DFT results

We ran HSE06 on SiO2 [P212121] and found that its unit cell volume is 362.9 Å³ and its number of atoms in the cell is 24.